Within r2SCAN+rVV10, Si$_3$B$_{18}$As$_8$S in No. 150 is found to have a volume of the conventional unit cell of 823.8 Å³, a number of atoms in the cell of 60 and a volume per atom of 13.73 Å³.
Cd$_5$MgSe$_3$Te$_3$ in No. 156 was studied in r2SCAN+D4, where its unit-cell volume (Z = 1) equals 375.6 Å³.